At the r²SCAN level, V6GaN (R-3) shows a volume of the unit cell (hexagonal axes, Z = 3) of 302.0 Å³. According to GGA-PBEsol, W6Si3C2N (P2) has a volume of the unit cell (12 atoms) of 153.8 Å³. At the MACE-MPA-0 (machine-learned potential) level, GeS2 (I-42d) shows a volume of the unit cell (Z = 4) of 304.1 Å³. At the r²SCAN+rVV10 level, AgTaF6 (Fm-3m) shows a volume of the unit cell (Z = 4) of 649.3 Å³. According to GGA-PBEsol, Ta4CrRu3N4 (I4mm) has a volume of the unit cell of 277.2 Å³ and a number of atoms in the cell of 24. According to r²SCAN, Np3(SH)S5 (Cmc21) has a volume of the unit cell of 925.6 Å³ and a number of atoms in the cell of 40. At the LDA level, Li2Ge2Se3 (C2/m) shows a volume of the unit cell (Z = 2) of 303.9 Å³. According to GGA-PBE, B1 HfN has a volume of the unit cell (8 atoms) of 94.13 Å³. According to r²SCAN, ScZrPt4Si2 (Amm2) has a volume of the unit cell of 255.8 Å³ and a number of atoms in the cell of 16. At the r²SCAN level, BaCuAs2 (Cmcm) shows a volume of the unit cell (16 atoms) of 365.5 Å³ and a volume per atom of 22.84 Å³. At the LDA level, Pb2In2Se5 (P-3m1) shows a volume of the unit cell (Z = 1) of 228.7 Å³. According to PET-OMAD-S (machine-learned potential), BaS (P6_3/mmc) has a volume of the unit cell of 125.2 Å³ and a number of atoms in the cell of 4.